| Crystal | Space group | Theory | Result |
|---|---|---|---|
| bismite (bismuth sesquioxide) | - | r²SCAN+rVV10 | conventional cell volume (20 atoms) 325.2 Å³ |
| BrS3Sb2ScSe | Cm, No. 8 | DFT (PBEsol) | unit-cell volume (Z = 2) 378.0 Å³ |
| TaNbTe4 | P1 | r²SCAN+rVV10 | cell volume (18 atoms) 479.5 Å³; volume per atom 26.64 Å³ |
| GeNiPtSi | P4mm, No. 99 | DFT (PBEsol) | unit cell volume 54.79 Å³; number of atoms in the cell 4 |
| lithium aluminium oxide | I-42d, No. 122 | r2SCAN meta-GGA | volume of the unit cell 161.0 Å³; number of atoms in the cell 16 |
| FrRb2NbTe4 (francium rubidium niobium telluride) | I-42m, No. 121 | r2SCAN meta-GGA | cell volume (16 atoms) 742.1 Å³; volume per atom 46.38 Å³ |
| AgBi(IO3)4 | Cc | r²SCAN+rVV10 | cell volume (Z = 8) 2212 Å³ |
| MgBeZn2Se4 (magnesium beryllium zinc selenide) | I-42m, No. 121 | BEEF-vdW | unit cell volume (16 atoms) 367.2 Å³; volume per atom 22.95 Å³ |
| GeN8Si3Zn4 | P1, No. 1 | DFT (PBEsol) | cell volume V 168.5 Å³; number of atoms in the cell 16; volume per atom 10.53 Å³ |
| LiLuIrSb (lithium lutetium iridium antimonide) | F-43m, No. 216 | DFT (PBE) | volume of the unit cell (Z = 4) 285.9 Å³; volume per atom 17.87 Å³ |
| beta-triniobium octabromide | - | PBE+D3(BJ) | cell volume (hexagonal axes, Z = 6) 1661 Å³ |
| intermetallic Nb3Cr3Ga2 | Pmm2, No. 25 | PET-OMat-S (machine-learned potential) | volume of the unit cell (8 atoms) 120.6 Å³ |
| intermetallic NbRh4Al5 | P4/mmm, No. 123 | DFT-LDA | cell volume (10 atoms) 135.5 Å³ |
| CaLa2Pt2 | P4/mbm | r2SCAN meta-GGA | unit-cell volume 265.5 Å³; number of formula units Z 2 |
| Nb4Ru3PtSi8 (niobium ruthenium platinum silicide) | I-42m, No. 121 | PET-OMat-S (machine-learned potential) | cell volume V 490.0 Å³; number of formula units Z 2; volume per atom 15.31 Å³ |
| CsRbV2N4 | F-43m | HSEsol | volume of the conventional unit cell 548.6 Å³; number of atoms in the cell 32 |
| AgCsPo | P4/nmm, No. 129 | PBEsol+D3(BJ)-ATM+SOC | cell volume V (6 atoms) 204.1 Å³; volume per atom 34.01 Å³ |
| Ir5Ga2Si (iridium gallium silicide) | Pbam, No. 55 | r2SCAN meta-GGA | cell volume V (Z = 2) 220.5 Å³; volume per atom 13.78 Å³ |
| Nb4Co3 | P6/mmm | PET-OMat-S (machine-learned potential) | unit cell volume (7 atoms) 103.4 Å³ |
| Co3NiSi4 (cobalt nickel silicide) | R3, No. 146 | SevenNet-l3i5 (machine-learned potential) | unit cell volume (hexagonal axes, Z = 3) 263.5 Å³ |
| Ti2MoN3 (titanium molybdenum nitride) | P-3m1, No. 164 | r2SCAN meta-GGA | cell volume V 57.90 Å³; number of formula units Z 1 |
| intermetallic TiWAl2 | P3m1, No. 156 | PET-MAD-S 1.6 (machine-learned potential) | conventional cell volume (12 atoms) 191.9 Å³ |
| PdAg5Sn2 | Pmm2 | DFT (PBE) | volume of the unit cell (Z = 1) 150.4 Å³ |
| RbTlSnSe4 | I222 | r2SCAN meta-GGA | cell volume V 501.1 Å³; number of atoms in the cell 14 |
| Bi2CoAlO6 | R3 | DFT (PBEsol) | unit-cell volume (hexagonal axes) 326.1 Å³; number of atoms in the cell 30; volume per atom 10.87 Å³ |
| GeSi3Sn | R3m, No. 160 | DFT (PBE) | unit cell volume (hexagonal axes) 722.7 Å³; number of formula units Z 6 |
| BaCa2CuO8Si2 | P-3m1, No. 164 | LDA+U | cell volume 166.8 Å³; number of formula units Z 1 |
| PbSe3TeZn3 | Pmm2, No. 25 | DFT (PBEsol) | cell volume 218.2 Å³; number of atoms in the cell 8; volume per atom 27.28 Å³ |
| Al2As2In2PSb | Pm, No. 6 | mBEEF | volume of the conventional unit cell 210.7 Å³; number of formula units Z 1 |
| hcp cobalt metal | P63/mmc, No. 194 | EAM (force field) | unit cell volume (2 atoms) 22.28 Å³ |
| rock-salt PbSe | Fm-3m | DFT (PBEsol) | volume of the conventional unit cell 226.7 Å³; number of atoms in the cell 8 |
| BAs | Fm-3m | WC | volume of the unit cell 96.71 Å³; number of atoms in the cell 8 |